Calculated properties

At the r²SCAN level, ThHf3N5 (No. 63) shows a unit cell volume of 464.8 Å³ and a number of formula units Z of 4.
According to HISS, NbRuRhGa (F-43m) has a unit cell volume (Z = 4) of 231.2 Å³.
According to r²SCAN, Ta3W2 (No. 139) has a unit cell volume (Z = 2) of 170.5 Å³.
At the GGA-PBEsol level, Cu4TiS4 (I-42m) shows a unit cell volume (Z = 2) of 299.8 Å³.